First-principles data

r2SCAN + spin-orbit coupling gives CuScAs2O7 in C2 (remark: The undoped crystal's own electrons and holes change the coefficient by 10 μV/K or more up to 10¹⁹ per cm³ at 600 K and up to 10²⁰ at 900 K, and the second set's often at heavier doping and lower temperature too. Those values, of which some even have their sign reversed, hang on the gap, and on giving electrons and holes the same relaxation time. r2SCAN usually makes a gap too narrow. HSE06 gives these bands a gap of 2.11 eV; The holes are so heavy that they may hop rather than move in bands, which the calculation assumes) a undoped conductivity over relaxation time (best conducting, 600 K) of 0.072 ×10¹⁸ per Ω m s, a undoped conductivity over relaxation time (best conducting, 900 K) of 0.70 ×10¹⁸ per Ω m s, a undoped conductivity over relaxation time (second, 600 K) of 0.058 ×10¹⁸ per Ω m s, a undoped conductivity over relaxation time (second, 900 K) of 0.57 ×10¹⁸ per Ω m s, a undoped conductivity over relaxation time (third, 600 K) of 0.054 ×10¹⁸ per Ω m s and a undoped conductivity over relaxation time (third, 900 K) of 0.52 ×10¹⁸ per Ω m s.

HSE06 + spin-orbit coupling predicts that barium bismuth oxide (Ba$_4$Bi$_2$O) in No. 107 has a undoped conductivity over relaxation time (300 K) of 8.3e-05 ×10¹⁸ per Ω m s, a undoped conductivity over relaxation time (600 K) of 0.024 ×10¹⁸ per Ω m s and a undoped conductivity over relaxation time (900 K) of 0.20 ×10¹⁸ per Ω m s.

HSE06 + spin-orbit coupling gives Ru2ZrSi in Fm-3m a undoped conductivity over relaxation time (600 K) of 0.0029 ×10¹⁸ per Ω m s and a undoped conductivity over relaxation time (900 K) of 0.091 ×10¹⁸ per Ω m s.

r2SCAN + spin-orbit coupling gives strontium bismuth copper selenide (SrBiCuSe$_3$) in No. 11 (remark: The undoped crystal's own electrons and holes change the coefficient by 10 μV/K or more up to 10¹⁸ per cm³ at 300 K, up to 10¹⁹ at 600 K and up to 10²⁰ at 900 K, and the second set's often at heavier doping and lower temperature too. Those values, of which some even have their sign reversed, hang on the gap, and on giving electrons and holes the same relaxation time. r2SCAN usually makes a gap too narrow. HSE06 gives these bands a gap of 0.93 eV) a undoped conductivity over relaxation time (third, 300 K) of 9.6e-05 ×10¹⁸ per Ω m s, a undoped conductivity over relaxation time (third, 600 K) of 0.0062 ×10¹⁸ per Ω m s and a undoped conductivity over relaxation time (third, 900 K) of 0.044 ×10¹⁸ per Ω m s.

HSE06 + spin-orbit coupling gives Sc$_2$S$_3$ (discandium trisulfide) in No. 70 a undoped conductivity over relaxation time (900 K) of 4.8e-05 ×10¹⁸ per Ω m s.

r2SCAN + spin-orbit coupling predicts that LaAsP$_4$ in No. 11 (remark: The undoped crystal's own electrons and holes change the coefficient by 10 μV/K or more up to 10¹⁸ per cm³ at 300 K, up to 10¹⁹ at 600 K and up to 10²⁰ at 900 K, and the second set's often at heavier doping and lower temperature too. Those values, of which some even have their sign reversed, hang on the gap, and on giving electrons and holes the same relaxation time. r2SCAN usually makes a gap too narrow. HSE06 gives these bands a gap of 0.63 eV) has a undoped conductivity over relaxation time (third, 600 K) of 0.26 ×10¹⁸ per Ω m s and a undoped conductivity over relaxation time (third, 900 K) of 1.2 ×10¹⁸ per Ω m s.

r2SCAN + spin-orbit coupling predicts that PdSe$_6$Br$_2$ in No. 2 (remark: The undoped crystal's own electrons and holes change the coefficient by 10 μV/K or more up to 10¹⁹ per cm³ at 900 K, and the second set's often at heavier doping and lower temperature too. Those values hang on the gap, and on giving electrons and holes the same relaxation time. r2SCAN usually makes a gap too narrow. HSE06 gives these bands a gap of 1.60 eV) has a undoped conductivity over relaxation time (600 K) of 0.0015 ×10¹⁸ per Ω m s and a undoped conductivity over relaxation time (900 K) of 0.049 ×10¹⁸ per Ω m s.

r2SCAN + spin-orbit coupling gives black elemental phosphorus in No. 64 (remark: The undoped crystal's own electrons and holes change the coefficient by 10 μV/K or more up to 10¹⁹ per cm³ at 300 K, up to 10¹⁹ at 600 K and up to 10²⁰ at 900 K, and the second set's often at heavier doping and lower temperature too. Those values, of which some even have their sign reversed, hang on the gap, and on giving electrons and holes the same relaxation time. r2SCAN can close a real gap. HSE06 gives these bands a gap of 0.41 eV) a undoped conductivity over relaxation time (c, 300 K) of 2.3 ×10¹⁸ per Ω m s, a undoped conductivity over relaxation time (c, 600 K) of 5.0 ×10¹⁸ per Ω m s and a undoped conductivity over relaxation time (c, 900 K) of 8.7 ×10¹⁸ per Ω m s.